Computed values

Formula & Space group & Method & Conventional cell volume (16 atoms) [Å³] \\
\hline
intermetallic LaRh2Sn & No. 63 & DFT (PBE) & 335.5 \\